{"compound": "GaAl4As3P2", "space_group": "R3m", "method": "DFT (PBEsol)", "remark": "doubtful", "lattice thermal conductivity κL along c at 300 K [W/m-K]": 25.79}